- Ca(VO)2(PO4)2 (space group Fdd2, orthorhombic), T = 300 K: r2SCAN+U third- to second-order force ratio F3/F2 in percent at classical thermal displacements 13, percentage contribution of four-phonon processes to the scattering of heat-carrying phonons 17, coherence contribution to lattice thermal conductivity in percent 18
- γ-Zn3(PO4)2 (space group P21/c, monoclinic), T = 300 K: DFT-r2SCAN third- to second-order force ratio F3/F2 in percent at classical thermal displacements 13, percentage contribution of four-phonon processes to the scattering of heat-carrying phonons 20, coherence contribution to lattice thermal conductivity in percent 33
- Be2Si2AsP3 (space group C2), at 600 K: DFT-r2SCAN third- to second-order force ratio F3/F2 in percent at classical thermal displacements 20, percentage contribution of four-phonon processes to the scattering of heat-carrying phonons 10, coherence contribution to lattice thermal conductivity in percent 0.00
- K2TcI6 (space group P21/c), at 300 K: r2SCAN+rVV10 third- to second-order force ratio F3/F2 in percent at classical thermal displacements 24, percentage contribution of four-phonon processes to the scattering of heat-carrying phonons 21, coherence contribution to lattice thermal conductivity in percent 29